Simulation summary

formula; space group; method; unit cell volume (Z = 2) [Å³]
Si5C3; Cm, #8; Tersoff (force field); 199.2